First-principles data

La3Cu3Zn8 (Immm) by r²SCAN -> Cu–Zn nearest-neighbor distance 2.47 Å, La–Zn nearest-neighbor distance 3.06 Å